Calculated properties

K7O2Br3 [I4/mmm] was studied in r2SCAN+rVV10, where its volume of the conventional unit cell (24 atoms) equals 697.4 Å³. Within PBEsol, Mg3GeZn3O7 [R3m] is found to have a cell volume V (hexagonal axes, 42 atoms) of 520.3 Å³. Within r2SCAN, As1 C2 Se1 Zr4 [P-6m2] is found to have a cell volume of 131.9 Å³ and a number of formula units Z of 1. Cd1 O2 Zn1 [R3m] was studied in PET-OMat-S (machine-learned potential), where its unit cell volume (hexagonal axes, 12 atoms) equals 175.1 Å³.